| formula | symmetry | system | theory | median mean free path of heat carriers [nm] | median group velocity of heat-carrying phonons [km/s] | median phonon scattering time for heat-carrying modes [ps] |
|---|---|---|---|---|---|---|
| K2CuP | Cmcm, #63 | 300 K | r2SCAN+rVV10 | 11 | 2.3 | 4.6 |
| ordered CdSnSb1.5P0.5 | C2, #5 | 600 K | r2SCAN+rVV10 | 74 | 1.9 | 35 |
| Cu3MnSe4 | I-42m, #121 | 300 K | r²SCAN | 59 | 1.7 | 31 |
| Ag3VSe3S | R3m | at 300 K | r2SCAN+rVV10 | 37 | 1.5 | 21 |
| FeGeF6 | P-1, #2 | 600 K | r2SCAN+U | 5.7 | 2.7 | 2.0 |
| NbOF3 | Aem2 | at 300 K | r2SCAN+rVV10 | 5.8 | 3.2 | 1.7 |
| YSc3S6 | P2_1/m, #11 | 300 K | r²SCAN | 17 | 3.0 | 5.4 |
| chalcopyrite ZnSnAs2 | - | 600 K | r2SCAN+rVV10 | 100 | 2.3 | 44 |
| CoSc2IrO8 | Cmmm, #65 | 300 K | r2SCAN+U | 29 | 3.5 | 7.8 |
| BaP3 | C2/m, #12 | 600 K | r2SCAN+rVV10 | 19 | 2.4 | 7.1 |
| AgCd2AlSe4 | I-42m, #121 | 300 K | r2SCAN+rVV10 | 83 | 1.7 | 42 |
| alpha-Ti | - | 300 K | r²SCAN | 12 | 3.2 | 3.5 |
| CrSbSe3 | Pnma, #62 | 300 K | r2SCAN+rVV10 | 17 | 1.7 | 11 |
| FeAu3O6 | C2/m, #12 | 600 K | r2SCAN+U | 23 | 2.7 | 7.8 |
| φ-Mn3Al10 | - | 300 K | r²SCAN | 28 | 4.0 | 6.5 |
| Na4IrO4 | I4/m | at 300 K | r²SCAN | 18 | 2.3 | 7.6 |
| BiCuSnS4 | Imma, #74 | 300 K | r²SCAN | 45 | 1.9 | 21 |
| Na2Mg2P3O9N | P2_13, #198 | 300 K | r²SCAN | 31 | 3.7 | 8.3 |
| α′-AlH3 | - | 300 K | r²SCAN | 77 | 4.7 | 17 |
| CuScZrS4 | Imma, #74 | 600 K | r²SCAN | 51 | 2.9 | 13 |
| Li2Sn(OH)6·2H2O | P21/c | at 300 K | r2SCAN+rVV10 | 38 | 2.7 | 12 |
| CrSnRuO6 | P42nm | at 600 K | r2SCAN+U | 47 | 3.8 | 9.2 |
| 2H-LiNbS2 | - | 300 K | r²SCAN | 32 | 3.3 | 12 |
| ordered Cd0.2Zn0.8Te0.8S0.2 | Imm2, #44 | 300 K | r2SCAN+rVV10 | 200 | 2.0 | 92 |